Calculations on stannite Cu2HgS4Sn with r2SCAN+rVV10 yield an elongation of the equilibrium shape of 1, a flatness of the equilibrium shape of 1.16, a share of the equilibrium shape on its main form of face of 29 %, a mean surface energy of the equilibrium shape of 0.57 J/m², a formation energy of a 5 nm particle of -0.293 eV per atom and a sphericity of the equilibrium shape of 0.95.
With r2SCAN+rVV10, we obtain for MgTe2Zn (P-4m2, #115) an elongation of the equilibrium shape of 1, a flatness of the equilibrium shape of 1.04, a share of the equilibrium shape on its main form of face of 61 %, a mean surface energy of the equilibrium shape of 0.44 J/m², a formation energy of a 5 nm particle of -0.649 eV per atom and a sphericity of the equilibrium shape of 0.917.
Calculations on Si11Y8 (Imm2, #44) with r²SCAN (remark: with most of the surface rearranged) yield an elongation of the equilibrium shape of 1.07, a flatness of the equilibrium shape of 1.14, a share of the equilibrium shape on its main form of face of 44 %, a mean surface energy of the equilibrium shape of 1.11 J/m², a formation energy of a 5 nm particle of -0.602 eV per atom and a sphericity of the equilibrium shape of 0.93.
With r²SCAN, we obtain for CrInNi6 (P4/mmm, #123) an elongation of the equilibrium shape of 1, a flatness of the equilibrium shape of 1.16, a mean surface energy of the equilibrium shape of 1.92 J/m², a formation energy of a 5 nm particle of 0.173 eV per atom, a sphericity of the equilibrium shape of 0.93 and a share of the equilibrium shape on {001} of 15.1 %.
Calculations on Mg5Pd3 (I4/mcm, #140) with r2SCAN+rVV10 yield an elongation of the equilibrium shape of 1, a flatness of the equilibrium shape of 1.12, a share of the equilibrium shape on its main form of face of 32 %, a mean surface energy of the equilibrium shape of 1.176 J/m², a formation energy of a 5 nm particle of -0.348 eV per atom and a sphericity of the equilibrium shape of 0.97.
With r2SCAN+rVV10, we obtain for As3Sc4Se (Cmmm, #65) an elongation of the equilibrium shape of 1.04, a flatness of the equilibrium shape of 1, a mean surface energy of the equilibrium shape of 0.852 J/m², a formation energy of a 5 nm particle of -1.560 eV per atom and a sphericity of the equilibrium shape of 0.81.
Calculations on InLa2Si2 (Pbam, #55) with r2SCAN+rVV10 yield an elongation of the equilibrium shape of 1.21, a flatness of the equilibrium shape of 1.136, a share of the equilibrium shape on its main form of face of 22 %, a mean surface energy of the equilibrium shape of 1.04 J/m², a formation energy of a 5 nm particle of -0.572 eV per atom and a sphericity of the equilibrium shape of 0.94.